With r2SCAN meta-GGA, we obtain for Mg4Zr12C3N13 (R-3m, rhombohedral) an energy width of the hyperbolic regime of 0.00 eV, a CIELAB chroma of 26, a L* colour parameter of 41, an a* (+ red, − green) of 20, a b* of -17 and a lowest principal plasma energy of 4.67 eV.

With r2SCAN meta-GGA, we obtain for YZr2Sn (Cmcm) an energy width of the hyperbolic regime of 0.00 eV, a CIELAB chroma of 5, a L* colour parameter of 77.5, an a* (+ red, − green) of -3, a b* of 4 and a lowest principal plasma energy of 0.98 eV.

With r2SCAN+rVV10, we obtain for Hf4CN (I4_1md, tetragonal) an energy width of the hyperbolic regime of 0.00 eV, a CIELAB chroma of 6, a L* colour parameter of 71, an a* (+ red, − green) of 1, a b* of 6 and a lowest principal plasma energy of 3.54 eV.

With r2SCAN meta-GGA, we obtain for Nd2ZnSi3 (P6/mmm) an energy width of the hyperbolic regime of 0.00 eV, a CIELAB chroma of 11, a L* colour parameter of 79, an a* (+ red, − green) of -2, a b* of 11 and a lowest principal plasma energy of 2.67 eV.

With r2SCAN+rVV10, we obtain for Sc6FeAs2 (scandium iron arsenide) (P-62m, hexagonal) an energy width of the hyperbolic regime of 0.00 eV, a CIELAB chroma of 9, a L* colour parameter of 72, an a* (+ red, − green) of 0.00, a b* of 9 and a lowest principal plasma energy of 1.73 eV.

Calculations on Zr8C3N2 (R-3m, rhombohedral) with r2SCAN meta-GGA yield an energy width of the hyperbolic regime of 0.00 eV, a CIELAB chroma of 8, a L* colour parameter of 75, an a* (+ red, − green) of 3, a b* of 7 and a lowest principal plasma energy of 2.47 eV.

Calculations on Zr4FeCo (I422) with r2SCAN meta-GGA yield an energy width of the hyperbolic regime of 0.00 eV, a CIELAB chroma of 5, a L* colour parameter of 82, an a* (+ red, − green) of -1, a b* of 5 and a lowest principal plasma energy of 2.45 eV.

Calculations on the Ti-Mo-Al compound Ti3MoAl2 (P-3m1, trigonal) with r2SCAN meta-GGA yield an energy width of the hyperbolic regime of 0.00 eV, a CIELAB chroma of 1, a L* colour parameter of 80.8, an a* (+ red, − green) of -1, a b* of 0.0 and a lowest principal plasma energy of 1.70 eV.